Calculated properties

Li3LuF6 [Pmn21]
functional: r2SCAN
volume: 10.1 Å³/atom

PdSeS [P21/c]
functional: r²SCAN+rVV10
density: 5.84 g/cm³
energy above competing phases: 22 meV/atom
cohesive energy: 3.72 eV/atom